## monoclinic KCaBeCl5 (No. 15)
HSE06 results
calculated bandgap: 7.1 eV

## tetragonal Ca7CdO8 (No. 123)
HSE06 results
calculated bandgap: 3.7 eV

## LaFeCo2 (C2/m)
HSE06 results
calculated bandgap: 0.0 eV

## InGa2AlSb4 (P-42m), +1% biaxial strain in the (001) plane
HSE06 results
calculated bandgap: 0.6 eV

## trigonal GeSi3O8 (No. 154), start: HSE06
G₀W₀@HSE06 with spin-orbit coupling results
calculated bandgap: 9.3 eV

## tetragonal Sr2PdAuN (No. 123), using the Sr2PdCuN cell parameters
LDA results
calculated bandgap: 0.0 eV

## tetragonal MnTe (No. 129)
HSE06 results
calculated bandgap: 2.1 eV
lab value: MnTe (P63/mmc): band gap 1.3 eV (approximate)

## orthorhombic MoGe (No. 62)
AM05 results
calculated bandgap: 0.0 eV